crystal  symmetry  functional  remark  result
trigonal U₂La₂O₉  P3̄m1, no. 164  PBEsol, harmonic  -  lowest zone-centre optic phonon wavenumber calculated with PBEsol (negative when imaginary) 56 cm⁻¹; highest zone-centre vibrational frequency in PBEsol neglecting LO–TO splitting 737 cm⁻¹; lowest cell-doubling zone-boundary phonon frequency from PBEsol (imaginary frequencies given as negative) 31 cm⁻¹; GGA-PBEsol frequency of the leading phonon instability (negative, 0 if absent) 0 cm⁻¹; maximum phonon frequency (PBEsol) 789 cm⁻¹; average phonon frequency (PBEsol) 307 cm⁻¹
ilmenite-type MgSnO3  R-3  LDA  -  hole effective mass (harmonic mean over directions) 1.808 mₑ
tetragonal Al₂InF₉  P4/mmm, no. 123  PET-MAD-S 1.6+D3(BJ) (machine-learned potential)  -  min. optical phonon freq. at Γ (imag. as negative) -137.4 cm⁻¹
hexagonal SnCaNa₅Sb  P6̄m2, no. 187  r2SCAN+rVV10 with independent particles and r2SCAN+rVV10's gap, where absorption reaches 1 per μm  by direct transitions alone, 0.18 eV above the indirect gap  optical absorption edge taken at α = 1 μm⁻¹ 0.69 eV